DFT-PBEsol predicts that tetragonal TiCoAl5 in P4/mmm, No. 123 has a minimum eigenvalue of the electron-phonon resistivity tensor ρ_e-ph at 300 K of 10.77 μΩ cm, a ratio of the resistivity along the least conductive direction to that along the most conductive of 1.47, a Ziman resistivity ρ_e-ph at T = 77 K of 1.16 μΩ cm, a temperature coefficient of resistivity (TCR) due to electron-phonon scattering at 300 K of 0.40 % per K, a Drude transport lifetime τ_tr at T = 300 K of 19.9 fs and a Drude plasma frequency ω_p from PBEsol of 4.52 eV.
PBEsol, from the optical spectrum predicts that cubic ReIrP in F-43m, No. 216 (wavelength: 450, thickness: 10) has a plasma frequency of the Drude term of 8.22 eV.